Computed values

Within DFT-r2SCAN, Be5PdRh4 (space group P4/mmm, tetragonal) is found to have a C_abs/V of a small sphere in water (400–700 nm) of 23 μm²/μm³ and a C_abs/V of a small sphere in water (700–1350 nm) of 3.8 μm²/μm³.
NiRh7Pd2 (space group C2) (+1.6% biaxial strain in the (001) plane) was studied in DFT-PBEsol, where its volume per atom equals 13.7 A^3/atom.
Within r²SCAN+rVV10, Ag2Sb3Te3Se2 (space group I4/mmm, tetragonal) is found to have a D(E_F) with spin-orbit interaction of 0.31 per eV per atom.
Within DFT-r2SCAN, Ru2LaGe2 (space group I4/mmm, tetragonal) is found to have an unscreened plasma energy ħω_pl of 4.0 eV, a root mean square electron velocity on the Fermi surface of 0.55 ×10⁶ m/s, an ω_log of 15 meV, a λ-weighted rms phonon frequency √⟨ω²⟩ of 19 meV, an EPC constant λ × second moment of the phonon energy ⟨ω²⟩ of 88 meV² and a phonon energy ħω where cumulative λ(ω) reaches λ/2 of 13 meV.
Y5RuPt2 (space group Pbam) was studied in DFT-r2SCAN, where its g(E_F) equals 0.58 per eV per atom.
Within DFT-r2SCAN, CuNi2CoN (space group P4/mmm, tetragonal) is found to have a Ni quadrupolar coupling magnitude of 10.8 MHz, a highest Ni NQR frequency of 6.21 MHz, an electric field gradient V_zz at Cu of -1.83 ×10²¹ V/m², an EFG asymmetry (Cu) of 0.00, a Cu quadrupolar coupling magnitude of 9.73 MHz and a highest Cu NQR frequency of 4.86 MHz.
Hf2Ge (space group I4/mcm) (-3% biaxial strain in the (001) plane) was studied in DFT-HSE06 (remark: without LO-TO splitting), where its highest optical phonon frequency at Γ equals 258 cm^-1.
Ga2Pd2Mg2Ba (space group R-3m, rhombohedral) was studied in DFT-r2SCAN, where its plasma frequency ω_p equals 4.79 eV, its Fermi-surface rms average of v_F equals 6.01 ×10⁵ m/s, its figure of merit ρ_0λ equals 13.9 ×10⁻¹⁶ Ω m², its ω_p,min equals 2.91 eV, its maximum plasma energy ħω_p equals 5.49 eV and its ρ_0λ along the best axis equals 11.0 ×10⁻¹⁶ Ω m².
CuEr2B4O10 (space group P2_1/c, monoclinic) was studied in DFT-r2SCAN (remark: 4f levels left out), where its energy above the convex hull equals 1 meV per atom, its ρ_calc equals 6.59 g/cm^3 and its net magnetic moment excluding 4f moments equals 1 μB per formula unit.
Within DFT-r2SCAN, SrMnPtO6 (space group P312) (at 600 K) is found to have a 50% thermal conductivity accumulation frequency at 100 nm grain size of 70 cm^-1 and a 90% thermal conductivity accumulation frequency at 100 nm grain size of 214 cm^-1.
Within r²SCAN+U, PdCoCuO4 (space group Imma, orthorhombic) is found to have an electron occupation of the 3d subshell per copper atom of 9.7, an occupied Cu 3d band centre relative to the VBM of -1.25 eV, an electron occupation of the 3d subshell per cobalt atom of 7.2, an occupied Co 3d band centre relative to the VBM of -2.70 eV, an electron occupation of the 4d subshell per palladium atom of 8.0 and an occupied Pd 4d band centre relative to the VBM of -4.21 eV.
amorphous Dy0.7Ga0.3O1.5 in contact with gallium nitride was studied in dielectric-dependent PBE0 (remark: a learned potential made the glass; 4f levels left out), where its calculated E_g (insulator) equals 5.471 eV.
Within DFT-r2SCAN, ordered Sn0.5Ge0.25Si0.25 (space group P-4m2, tetragonal) (-1.5% (001) biaxial strain) is found to have a volume per atom of 27.4 A^3/atom.
Within DFT-HSE06, ordered Ba0.5Sr0.5TeO3 (space group R-3, rhombohedral) is found to have a volume per atom of 19.6 A^3/atom.
Bi12Ir4Sr (space group Im-3, cubic) was studied in r²SCAN+rVV10, where its electron occupation of the 5d subshell per iridium atom equals 8.1, its Ir 5d-band center vs. E_F (occupied states) equals -3.09 eV, its electron occupation of the 6s subshell per bismuth atom equals 1.8, its Bi 6s-band center vs. E_F (occupied states) equals -11.46 eV, its electron occupation of the 6p subshell per bismuth atom equals 3.2 and its Bi 6p-band center vs. E_F (occupied states) equals -3.41 eV.
Within DFT-r2SCAN, HfMgSc2 (space group R-3m, rhombohedral) is found to have an interband part of Im ε(ω) at a photon energy of 0.5 eV of 65, an interband part of Im ε(ω) at a photon energy of 0.75 eV of 50, an interband part of Im ε(ω) at a photon energy of 1 eV of 51, an interband part of Im ε(ω) at a photon energy of 1.25 eV of 33, an interband part of Im ε(ω) at a photon energy of 1.5 eV of 26 and an interband part of Im ε(ω) at a photon energy of 2 eV of 18.
Within r²SCAN+rVV10, zinc telluride (110) (F-43m) on top of thallium indium ditelluride (110) (I4/mcm) is found to have a work of interfacial separation of 0.428 J m-2, a minimum interfacial distance of 2.78 angstrom and an interfacial dipole shift of 0.656 eV.
GaAl2P2As (space group I4mm, tetragonal) (+0.5% (110) biaxial strain) was studied in MS-PBEl, where its calculated E_gap equals 0.00 eV.
Sc2AlN3 (space group P-3m1) (-1% biaxial strain in the (0001) plane) was studied in DFT (LDA), where its calculated lowest direct bandgap equals 1.709 eV.
SnNaSb (space group P6_3mc, hexagonal) was studied in r²SCAN+rVV10, where its C_abs/V of a small sphere in water (400–700 nm) equals 7.3 μm²/μm³ and its C_abs/V of a small sphere in water (700–1350 nm) equals 0.68 μm²/μm³.
Within DFT-r2SCAN, ordered LiTa0.75Nb0.25O3 (space group R3, rhombohedral) is found to have a hydrostatic pressure coefficient of the energy gap of 19.9 meV/GPa, a calculated dE_g/d ln V of -2.55 eV and an inverse volume compressibility of 128 GPa.
Within mBEEF, Li3NiO2 (space group P42/mnm) is found to have a net magnetization of 0.17 μB per atom.
Within DFT-HSE06, IrBO3 (space group R-3c, rhombohedral) is found to have a strong-absorption onset (α = 10 μm⁻¹) of 3.892 eV, a reflectance at 589 nm of 13.76 %, an optical constant n at 589 nm of 2.179, an extinction coefficient at 589 nm of 0.000 and an optical constant n at 193 nm of 1.935.
zirconia(110) (Pca2_1) on top of nickel monoaluminide (110) (Pm-3m) was studied in r²SCAN+rVV10 (remark: an idealized interface; this method failed its lab check), where its inverse interface capacitance (electronic and ionic response) equals 0.7 m²/F and its EOT increase with ions allowed to relax equals 0.3 angstrom.
Within HSEsol, Ca4As2HBr (space group R-3m, rhombohedral) (at the lattice parameters of Sr4As2HBr) is found to have a calculated E_gap of 2.42 eV.
BaSr2Sb2 (space group P-3m1) was studied in r²SCAN+SOC (remark: The undoped crystal's own electrons and holes change the coefficient by 10 μV/K or more up to 10¹⁸ per cm³ at 900 K, and the second set's often at heavier doping and lower temperature too. Those values hang on the gap, and on giving electrons and holes the same relaxation time. r2SCAN usually makes a gap too narrow. HSE06 gives these bands a gap of 1.58 eV), where its intrinsic S at 900 K equals -372 uV/K.
Within DFT-r2SCAN, copper indium disulfide (CuInS2) (space group R3m, rhombohedral) is found to have a S 3p-band center vs. E_F (occupied states) of -4.73 eV.
A (101) slab of PdMgSe2 (space group P4_2/mmc, tetragonal) was studied in DFT-r2SCAN (remark: may be polar), where its E_surf equals 0.45 J m-2.
Zr2TiAu (space group P42/mmc) was studied in PET-MAD-S 1.6 (machine-learned potential), where its lowest ω_opt(Γ) (< 0 if imaginary) equals 77.97 cm^-1.
Holes in BaLaAgS3 (space group Cmcm) was studied in HSE06+SOC, where its S (900 K, doping 1e+18 cm⁻³) equals 744 uV/K, its S (900 K, doping 1e+19 cm⁻³) equals 545 uV/K, its S (900 K, doping 1e+20 cm⁻³) equals 349 uV/K and its S (900 K, doping 1e+21 cm⁻³) equals 167 uV/K.
Within r²SCAN+rVV10, C6H8N6O4 (space group P-1) is found to have an electron density-of-states effective mass of 7.4 m_0, a CB effective density of states at 300 K of 5e+20 cm⁻³, an E_CB2 − E_CB1 of 0.13 eV, a m_h* of 8.2 m_0, a hole DOS effective mass of 11 m_0 and an effective density of states in the valence band at 300 K of 9.5e+20 cm⁻³.
Within r²SCAN shifted to the HSE06 gap, CdNa2SiS4 (space group I-4, tetragonal) is found to have a RI at 589 nm (polarization ⊥ c) of 2.12 and a n_c(589 nm) of 2.09.